In experiments on YPO4 (I41/amd), a = 6.89, c = 6.04 Å (xenotime, natural mineral). According to DFT-LDA, zircon-type yttrium phosphate has a cell length a of 6.812 angstrom and a c lattice constant of 5.961 angstrom. Experimentally, SnHfNi2 (Fm-3m) has a = 6.237 Å (AlCu2Mn type, powder). According to r2SCANh, Heusler SnHfNi2 has a cell length a of 6.214 angstrom. According to r²SCAN, Ag3RuMg4 (P4/mmm, No. 123) has a cell length a of 3.227 angstrom, a c lattice constant of 13.17 angstrom, a theoretical density of 6.318 g/cc and an average nearest-neighbour interatomic distance of 2.791 angstrom. In the lab, Po (R-3m) shows a = 5.093, c = 4.927 Å (β (A10)) and a density of 9.5 g/cm³ (β). At the GGA-PBEsol level, beta-polonium shows a cell length a of 4.759 angstrom, a c lattice constant of 5.471 angstrom, a theoretical density of 9.704 g/cc and an average nearest-neighbour interatomic distance of 3.298 angstrom. According to r²SCAN, ordered Sn0.5Ge0.5 (R3m, No. 160) has a cell length a of 4.334 angstrom and a c lattice constant of 42.49 angstrom. According to r²SCAN, Au2AgTeSe3I (Cm, No. 8) (-1.5% strain applied along the [001] axis) has a cell length a of 9.994 angstrom, a cell parameter along the b axis of 8.494 angstrom, a c lattice constant of 5.549 angstrom, a theoretical density of 7.074 g/cc, an average nearest-neighbour interatomic distance of 2.556 angstrom and a min. Au–1NN distance of 2.462 angstrom. According to GGA-PBEsol, CoMn3 (Pmmn, No. 59) has a cell length a of 3.896 angstrom, a cell parameter along the b axis of 4.906 angstrom, a c lattice constant of 4.245 angstrom, a theoretical density of 9.157 g/cc, an average nearest-neighbour interatomic distance of 2.399 angstrom and a mean Mn–neighbor distance (12 nearest neighbors) of 2.429 angstrom.